| formula | space group | method | remark | result |
|---|---|---|---|---|
| Ta2Nb7 | C2/m, #12 | PBEsol | - | volume of the conventional unit cell 315.9 Å³; number of formula units Z 2; volume per atom 17.55 Å³ |
| C4H15B11Br6Sn | P-1 | r²SCAN+D3(BJ) | - | volume of the conventional unit cell 997.6 Å³; number of atoms in the cell 74 |
| SiO2 | P2_1, #4 | PBEsol | - | volume of the conventional unit cell 185.0 Å³; number of formula units Z 4 |
| Ga2SeS2 | Cm, #8 | HSE06 | - | volume of the conventional unit cell (Z = 4) 514.1 Å³; volume per atom 25.71 Å³ |
| CsCl-type LiHg | Pm-3m, #221 | r²SCAN+D3(BJ) | - | volume of the conventional unit cell 34.81 Å³; number of formula units Z 1 |
| Ta3B4 | Immm, #71 | MACE-MPA-0 (machine-learned potential) | - | volume of the conventional unit cell (14 atoms) 146.3 Å³ |
| GaAl2Sb3 | I-4m2 | sX-LDA | - | volume of the conventional unit cell 335.4 Å³; number of formula units Z 2 |
| rhombohedral BaTiO3 | R3m | vdW-DF-C09 | - | volume of the conventional unit cell (hexagonal axes) 191.2 Å³; number of atoms in the cell 15 |
| RaBaPt | F-43m, #216 | r²SCAN+rVV10 | - | volume of the conventional unit cell 459.1 Å³; number of formula units Z 4; volume per atom 38.26 Å³ |
| MgCdSeTe | Cc | r²SCAN+D3(BJ)-ATM | - | volume of the conventional unit cell 486.3 Å³; number of formula units Z 4 |
| SnCdO2 | P4mm, #99 | LDA | - | volume of the conventional unit cell (Z = 3) 209.7 Å³ |
| InAu2Sb | P4/mmm, #123 | PET-MAD-S 1.6 (machine-learned potential) | - | volume of the conventional unit cell 92.16 Å³; number of formula units Z 1; volume per atom 23.04 Å³ |
| Na2LiAg3C6 | R32, #155 | HISS | - | volume of the conventional unit cell (hexagonal axes, Z = 3) 730.0 Å³ |
| Ba2GeP2N6 | C222_1, #20 | r²SCAN+rVV10 | - | volume of the conventional unit cell 608.5 Å³; number of atoms in the cell 44 |
| Y10Rh3Pd27 | I4/m, #87 | PBEsol | - | volume of the conventional unit cell (Z = 4) 2658 Å³ |
| Zr3PtCu2Al3 | P-62m, #189 | EAM (force field) | doubtful: it relaxed to a cell whose proportions differ from the given one's by over 8% | volume of the conventional unit cell 154.8 Å³; number of atoms in the cell 9; volume per atom 17.20 Å³ |
| BaMgCuAs2 | I-4m2, #119 | r²SCAN+SOC | - | volume of the conventional unit cell (10 atoms) 230.5 Å³ |
| TaMoW2 | P4/mmm, #123 | MACE-MPA-0 (machine-learned potential) | - | volume of the conventional unit cell 65.46 Å³; number of atoms in the cell 4 |
| HfO2 | P4_2/nmc, #137 | r2SCAN | - | volume of the conventional unit cell 66.56 Å³; number of atoms in the cell 6; volume per atom 11.09 Å³ |
| TaCoCu2Al4 | P4/mmm | MACE-MPA-0 (machine-learned potential) | doubtful: it relaxed to a cell whose proportions differ from the given one's by over 8% | volume of the conventional unit cell 110.4 Å³; number of formula units Z 1 |
| W2S3Se | P2/m, #10 | r²SCAN+D3(BJ) | - | volume of the conventional unit cell 223.4 Å³; number of formula units Z 2 |
| rock-salt LaP | Fm-3m, #225 | PBEsol | - | volume of the conventional unit cell 213.9 Å³; number of atoms in the cell 8 |
| Mn5CoIn6 | Immm, #71 | SevenNet-0 (machine-learned potential) | - | volume of the conventional unit cell 467.1 Å³; number of formula units Z 2 |
| baddeleyite (ZrO2) | - | PET-OMat-S (machine-learned potential) | - | volume of the conventional unit cell (Z = 4) 144.5 Å³; volume per atom 12.04 Å³ |